Calculated properties

orthorhombic RbPdH2 (Cmcm) / r²SCAN / unscreened plasma energy of free electrons: 2.91 eV / least unscreened plasma energy over polarisations: 0.73 eV / lowest plasmon: 2.89 eV / interband onset: 1.84 eV / width of clear window above plasmon: 0.00 eV / sunlight absorbed by an opaque piece: 70 %
cubic Ni3Cu (Pm-3m), (100) surface plane, terminated by NiCu over 2 Ni / r²SCAN / work function: 4.84 eV
rhombohedral BaZnAl2 (R-3m) / r²SCAN / field gradient Vzz (Ba): -2.20 ×10²¹ V/m² / field gradient's asymmetry (Ba): 0.00 / quadrupole coupling size (Ba): 12.6 MHz / highest NQR line (Ba): 6.28 MHz / field gradient Vzz (Zn): 3.96 ×10²¹ V/m² / field gradient's asymmetry (Zn): 0.00
tetragonal Ni2WSe4 (I-42m) / r2SCAN+rVV10 / vibrational free energy (50 K): 29 meV/atom / vibrational free energy (100 K): 24 meV/atom / vibrational free energy (298 K): -32 meV/atom / vibrational free energy (600 K): -176 meV/atom / vibrational free energy (1000 K): -427 meV/atom
WP4O13 (P-1) / r2SCAN+rVV10 / elastic constant (C11): 157 GPa / elastic constant (C12): 42.2 GPa / elastic constant (C13): 8.4 GPa / elastic constant (C22): 99.5 GPa / elastic constant (C23): -1.2 GPa / elastic constant (C33): 36.7 GPa
tetragonal YSnBi2 (P4/mmm) / r2SCAN+rVV10 / plasma frequency: 6.24 eV / rms Fermi velocity: 9.47 ×10⁵ m/s / resistivity times mean free path: 12.9 ×10⁻¹⁶ Ω m² / lowest plasma frequency: 5.06 eV / highest plasma frequency: 8.11 eV / resistivity times mean free path along best axis: 8.24 ×10⁻¹⁶ Ω m²
monoclinic LaMnF6 (C2/c) / HSE / volume: 15.0 Å³/atom
orthorhombic CaSn2Se3 (Immm), hole carriers / r2SCAN + SOC (remark: The undoped crystal's own electrons and holes change the coefficient by 10 μV/K or more up to 10¹⁹ per cm³ at 900 K, and the second set's often at heavier doping and lower temperature too. Those values hang on the gap, and on giving electrons and holes the same relaxation time. r2SCAN usually makes a gap too narrow. HSE06 gives these bands a gap of 0.72 eV) / Seebeck coefficient at 900 K (doping 1e+18 per cm³): 167 μV/K / Seebeck coefficient at 900 K (doping 1e+19 per cm³): 317 μV/K / Seebeck coefficient at 900 K (doping 1e+20 per cm³): 183 μV/K / Seebeck coefficient at 900 K (doping 1e+21 per cm³): 100 μV/K
orthorhombic BaLa2Se4 (Pnma), at 600 K / r2SCAN+rVV10 / frequency below which heat is carried (50%): 39 cm-1 / frequency below which heat is carried (90%): 99 cm-1
rhombohedral HfTa(PO4)3 (R3c) / r²SCAN (remark: signs depend on the cell's orientation) / Pockels coefficient (r33): 1.36 pm/V / Pockels coefficient (r22): -0.64 pm/V / Pockels coefficient (r13): -0.47 pm/V / Pockels coefficient (r51): -0.10 pm/V
rhombohedral SrLa2ZrO6 (R3) / r²SCAN / highest phonon frequency: 634 cm-1 / highest longitudinal phonon frequency at gamma: 625 cm-1 / mean phonon frequency: 280 cm-1 / Debye temperature of the mean phonon frequency: 538 K / widest phonon gap: 17 cm-1 / zero point energy: 52.1 meV/atom
antifluorite disodium selenide (Fm-3m), Na-site Ca / DD-RSH-CAM / transition level above valence band (+1/0): 4.21 eV / transition level below conduction band (+1/0): 0.09 eV
monoclinic CuCoTeO6 (Pc) / HSE / sizes of the largest moments within atomic spheres (Cu): 1.15 μB / sizes of the largest moments within atomic spheres (O): 0.12 μB
hexagonal HfMnNi6 (P63/mmc) / r²SCAN / shear modulus: 87 GPa / Young's modulus: 226 GPa
hexagonal Ta14N14H (P-6) / r²SCAN / formation energy: -1.23 eV/atom
orthorhombic Ti3RuCN (Imm2) / GGA-PBEsol / lowest optical phonon at the zone centre (negative if imaginary): 88.19 cm⁻¹
monoclinic Y3PdTe2 (C2/m) / r2SCAN+rVV10 / colour CIELAB (L*): 59 / colour CIELAB (a*): -1 / colour CIELAB (b*): -9 / colour CIELAB (C*): 9
monoclinic KSr2NpCl8 (P2/m) / r2SCAN+U / mean Bader charge (K): 0.87 e / mean Bader charge (Sr): 1.65 e / mean Bader charge (Np): 2.14 e / mean Bader charge (Cl): -0.79 e
tetragonal ZrAg2 (I4/mmm) / r²SCAN / interband ε2 (0.5 eV): 26 / interband ε2 (0.75 eV): 32 / interband ε2 (1 eV): 32 / interband ε2 (1.25 eV): 29 / interband ε2 (1.5 eV): 29 / interband ε2 (2 eV): 23
BaMn2As2 (I4/mmm), (101) surface, ending in half a plane of Ba over Mn, from the bulk band edges / r²SCAN / surface electron affinity: 1.86 eV
triclinic CaGe2O5 (P-1), missing Ca atom / r2SCAN with HSE06 band edges / unpaired electrons (charge +2): 0.00 / unpaired electrons (charge +1): 1 / unpaired electrons (charge 0): 0.00 / unpaired electrons (charge -1): 1 / unpaired electrons (charge -2): 0.00
tetragonal Cs2PdSe8 (I41/acd), on the r2SCAN+rVV10 structure / B3LYP / theoretical least direct gap: 2.42 eV
cubic Cu2HfGa (Fm-3m) / r²SCAN / states at the Fermi level per eV per atom of its element (Cu 3d): 0.071 / states at the Fermi level per eV per atom of its element (Hf 5d): 0.58 / states at the Fermi level per eV per atom of its element (Ga 4s): 0.012 / states at the Fermi level per eV per atom of its element (Ga 4p): 0.17
monoclinic C8H8Br2F2 (P21/c) / r2SCAN+rVV10 / shear modulus: 4.9 GPa / Young's modulus: 12.8 GPa / Poisson ratio: 0.31 / density: 2.33 g/cm³ / hydrostatic bulk modulus: 10.6 GPa / universal anisotropy index: 5.8